DFT results

At the r2SCAN+D3(BJ) level, Nb2 Se6 W1 (space group C2/m) shows a cell volume V of 392.1 Å³ and a number of atoms in the cell of 18.
According to rev-vdW-DF2, S2 Sb4 Se1 Te3 (space group Cm) has a cell volume V of 573.8 Å³ and a number of formula units Z of 2.
According to r2SCAN meta-GGA, Eu2 Li1 N2 Rh1 (space group Pmmm) has a volume of the unit cell (6 atoms) of 102.1 Å³.
According to r2SCAN+rVV10, GeC4F2 (space group P21) has a unit cell volume of 192.1 Å³, a number of atoms in the cell of 14 and a volume per atom of 13.72 Å³.
At the r2SCAN+U level, Fe2 Li2 Mo1 O5 (space group P2₁) shows a unit cell volume of 195.6 Å³ and a number of formula units Z of 2.
According to r2SCAN meta-GGA, MnIr2Zn (space group Fm-3m) (remark: not the ground state) has a cell volume V (Z = 4) of 217.1 Å³.
According to RPBE, Hf1 N2 Ti1 (space group P4/mmm) has a volume of the unit cell of 43.87 Å³, a number of formula units Z of 1 and a volume per atom of 10.97 Å³.
At the HSE06 hybrid DFT level, BaTa2As2O11 (space group R-3m) shows a cell volume (hexagonal axes) of 750.6 Å³ and a number of atoms in the cell of 48.
According to r2SCAN meta-GGA, Au1 Ca2 La1 (space group Cmcm) has a unit cell volume of 533.6 Å³, a number of atoms in the cell of 16 and a volume per atom of 33.35 Å³.
At the r2SCAN+U level, gillespite (BaFeSi₄O₁₀) shows a cell volume V (64 atoms) of 922.9 Å³.
According to r2SCAN meta-GGA, Na3 Rh1 Si1 (space group P6̄m2) has a unit-cell volume of 141.8 Å³ and a number of formula units Z of 1.
According to r2SCAN meta-GGA, La1 Pb1 Pt2 (space group P6₃/mmc) has a unit cell volume (8 atoms) of 182.7 Å³.
At the DFT (PBE) level, Li3Ni2Ga3 (space group Pn-3m) shows a unit-cell volume of 205.6 Å³, a number of atoms in the cell of 16 and a volume per atom of 12.85 Å³.
According to revPBE, In3Au2CuSn6 (space group P-3m1) has a volume of the unit cell of 328.6 Å³, a number of formula units Z of 1 and a volume per atom of 27.39 Å³.
At the DFT (PBE) level, L10 AuAg (space group P4/mmm) shows a volume of the unit cell of 35.90 Å³ and a number of atoms in the cell of 2.
At the r2SCAN meta-GGA level, Cr1 Pd15 Sn4 (space group P4/mmm) shows a volume of the conventional unit cell (Z = 1) of 315.6 Å³.
At the GAM level, Hg4 Mg1 Se2 Te3 (space group R3m) shows a cell volume (hexagonal axes) of 1071 Å³ and a number of atoms in the cell of 30.
At the optPBE-vdW level, Bi1 Se3 Si1 (space group P3̄1m) shows a unit cell volume of 290.0 Å³ and a number of atoms in the cell of 10.
At the r2SCAN meta-GGA level, La2 Pt1 Te1 (space group R3̄m) shows a volume of the conventional unit cell (hexagonal axes) of 375.1 Å³ and a number of atoms in the cell of 12.
According to r2SCAN+SOC, Ga1 Ge2 Ir1 (space group Cmcm) has a unit cell volume of 264.2 Å³ and a number of atoms in the cell of 16.
At the r2SCAN+rVV10 level, C10H8N4O2 (space group P21/c) shows a unit-cell volume of 474.7 Å³ and a number of formula units Z of 2.
At the r2SCAN meta-GGA level, Nb4ZnC2P (space group P-6m2) shows a volume of the conventional unit cell (8 atoms) of 113.0 Å³ and a volume per atom of 14.12 Å³.
At the MACE-MPA-0 (machine-learned potential) level, Al1 Ga2 Sb3 (space group P3m1) shows a volume of the unit cell of 179.0 Å³ and a number of formula units Z of 1.
According to r2SCAN meta-GGA, TlCuSn4Te5 (space group I-4) has a cell volume V (22 atoms) of 695.4 Å³.